Computed values

Ca2Al2Sn2O9 (space group Pbcn), self-trapped hole / DFT-r2SCAN / self-trapping energy: 0.80 eV / Et − Ev: 2.01 eV / lattice distortion energy: 1.21 eV / activation energy for hopping: 0.39 eV
tetragonal Sr3BN3 (space group P4/mmm, No. 123), small electron polaron / DFT-r2SCAN (remark: no self-trapped carrier was found) / self-trapping energy: 0.00 eV